Compound  Space group  Theory  Remark  Result
BaAsSe2  C2  r2SCAN  signs depend on the cell's orientation  d16 coefficient for second-harmonic generation -47.6 pm/V; d14 coefficient for second-harmonic generation 11.6 pm/V; d22 coefficient for second-harmonic generation 3.33 pm/V; d23 coefficient for second-harmonic generation -0.42 pm/V
Ba6 Nb2 O11  P1  r2SCAN  signs depend on the cell's orientation  d22 coefficient for second-harmonic generation -0.74 pm/V; d23 coefficient for second-harmonic generation 0.69 pm/V; d12 coefficient for second-harmonic generation -0.40 pm/V; d11 coefficient for second-harmonic generation -0.28 pm/V; d16 coefficient for second-harmonic generation -0.25 pm/V; d13 coefficient for second-harmonic generation 0.18 pm/V
As1 Bi3 S6  Cmc21  r2SCAN  signs depend on the cell's orientation  d33 coefficient for second-harmonic generation -139 pm/V; d31 coefficient for second-harmonic generation 51.8 pm/V; d32 coefficient for second-harmonic generation -15.2 pm/V
ZnZrNb2O8  P2  r2SCAN  signs depend on the cell's orientation  d22 coefficient for second-harmonic generation -1.98 pm/V; d16 coefficient for second-harmonic generation 1.54 pm/V; d23 coefficient for second-harmonic generation 0.26 pm/V; d14 coefficient for second-harmonic generation -0.17 pm/V
gamma-eucryptite (LiAlSiO4)  Pc  r2SCAN  signs depend on the cell's orientation  d33 coefficient for second-harmonic generation -0.23 pm/V; d11 coefficient for second-harmonic generation 0.13 pm/V; d31 coefficient for second-harmonic generation 0.12 pm/V; d13 coefficient for second-harmonic generation -0.12 pm/V; d12 coefficient for second-harmonic generation -0.07 pm/V; d32 coefficient for second-harmonic generation 0.06 pm/V
ordered Mg0.5Hg0.25Cd0.25S  I-42m  r2SCAN  signs depend on the cell's orientation  d14 coefficient for second-harmonic generation -11.9 pm/V
F1 Nb1 O4 Zr1  P2221  r2SCAN  signs depend on the cell's orientation  d14 coefficient for second-harmonic generation 1.28 pm/V
SrAu2F12 (strontium hexafluoroaurate)  P-4m2  r2SCAN  signs depend on the cell's orientation  d31 coefficient for second-harmonic generation -0.46 pm/V
wurtzite-derived cadmium germanium nitride  -  r2SCAN  signs depend on the cell's orientation  d32 coefficient for second-harmonic generation -4.86 pm/V; d33 coefficient for second-harmonic generation 3.88 pm/V; d31 coefficient for second-harmonic generation 0.38 pm/V
melilite-type Nd2Be2SiO7  -  r2SCAN  signs depend on the cell's orientation  d14 coefficient for second-harmonic generation 0.55 pm/V
B3 Ba5 C1 N1 O9  C2221  r2SCAN  signs depend on the cell's orientation  d14 coefficient for second-harmonic generation 0.52 pm/V
ordered Al2CSe0.5S0.5  I-4  r2SCAN  signs depend on the cell's orientation  d14 coefficient for second-harmonic generation -10.5 pm/V; d31 coefficient for second-harmonic generation 0.50 pm/V
B3 Li1 S6 Sr1  Cc  r2SCAN  signs depend on the cell's orientation  d12 coefficient for second-harmonic generation 4.53 pm/V; d11 coefficient for second-harmonic generation -3.60 pm/V; d32 coefficient for second-harmonic generation -1.35 pm/V; d33 coefficient for second-harmonic generation 1.32 pm/V; d31 coefficient for second-harmonic generation 0.84 pm/V; d13 coefficient for second-harmonic generation 0.31 pm/V
Ba1 C4 O12 Zn3  R32  r2SCAN  signs depend on the cell's orientation  d11 coefficient for second-harmonic generation 1.54 pm/V
hexagonal BaAl2O4  P63  r2SCAN  signs depend on the cell's orientation  d33 coefficient for second-harmonic generation -0.02 pm/V; d31 coefficient for second-harmonic generation 0.00 pm/V
In1 O6 W1 Y1  P42nm  r2SCAN  signs depend on the cell's orientation  d31 coefficient for second-harmonic generation -3.34 pm/V; d33 coefficient for second-harmonic generation -1.55 pm/V
In1 P1 S3 Se1  P1  r2SCAN  signs depend on the cell's orientation  d13 coefficient for second-harmonic generation -4.61 pm/V; d16 coefficient for second-harmonic generation -3.63 pm/V; d33 coefficient for second-harmonic generation -2.25 pm/V; d12 coefficient for second-harmonic generation 1.99 pm/V
Al1 O12 P2 S1 Ta1  Cc  r2SCAN  signs depend on the cell's orientation  d33 coefficient for second-harmonic generation -2.06 pm/V; d11 coefficient for second-harmonic generation 1.52 pm/V; d31 coefficient for second-harmonic generation 1.33 pm/V; d12 coefficient for second-harmonic generation -1.15 pm/V; d32 coefficient for second-harmonic generation 0.80 pm/V; d13 coefficient for second-harmonic generation -0.55 pm/V
Rb4CdV5O15Cl  P4  r2SCAN  signs depend on the cell's orientation  d31 coefficient for second-harmonic generation 4.68 pm/V; d33 coefficient for second-harmonic generation 0.77 pm/V
Cs1 S4 Si1 Tm1  P212121  r2SCAN  signs depend on the cell's orientation  d14 coefficient for second-harmonic generation -0.68 pm/V
33R-SiC  R3m  r2SCAN  signs depend on the cell's orientation  d33 coefficient for second-harmonic generation 10.2 pm/V; d31 coefficient for second-harmonic generation -5.76 pm/V; d22 coefficient for second-harmonic generation 0.73 pm/V
GaP3O9 (gallium metaphosphate)  Cc  r2SCAN  signs depend on the cell's orientation  d32 coefficient for second-harmonic generation -0.58 pm/V; d33 coefficient for second-harmonic generation 0.35 pm/V; d11 coefficient for second-harmonic generation -0.21 pm/V; d13 coefficient for second-harmonic generation 0.14 pm/V; d31 coefficient for second-harmonic generation 0.12 pm/V; d12 coefficient for second-harmonic generation -0.10 pm/V
Zr3WN6  Cmc21  r2SCAN  signs depend on the cell's orientation  d33 coefficient for second-harmonic generation -30.9 pm/V; d32 coefficient for second-harmonic generation 26.7 pm/V; d31 coefficient for second-harmonic generation 13.9 pm/V
Ca2Nb2O7 (calcium pyroniobate)  Cmc21  r2SCAN  signs depend on the cell's orientation  d33 coefficient for second-harmonic generation 6.98 pm/V; d31 coefficient for second-harmonic generation 4.78 pm/V; d32 coefficient for second-harmonic generation 1.11 pm/V
B1 Cu1 O2  I-42d  r2SCAN  signs depend on the cell's orientation  d14 coefficient for second-harmonic generation -1.97 pm/V
Ga4 O7 Sn1  Pmn21  r2SCAN  signs depend on the cell's orientation  d33 coefficient for second-harmonic generation -1.90 pm/V; d31 coefficient for second-harmonic generation 1.45 pm/V; d32 coefficient for second-harmonic generation 1.11 pm/V
GeO (germanium monoxide)  Pca21  r2SCAN  signs depend on the cell's orientation  d33 coefficient for second-harmonic generation 7.20 pm/V; d32 coefficient for second-harmonic generation 1.73 pm/V; d31 coefficient for second-harmonic generation -0.76 pm/V
beta-lithium orthovanadate  -  r2SCAN  signs depend on the cell's orientation  d33 coefficient for second-harmonic generation -2.17 pm/V; d31 coefficient for second-harmonic generation 1.61 pm/V; d32 coefficient for second-harmonic generation 1.46 pm/V
ordered Ge0.1875Si0.8125  P1  r2SCAN  signs depend on the cell's orientation  d14 coefficient for second-harmonic generation -0.08 pm/V; d11 coefficient for second-harmonic generation 0.05 pm/V; d31 coefficient for second-harmonic generation 0.02 pm/V; d32 coefficient for second-harmonic generation 0.01 pm/V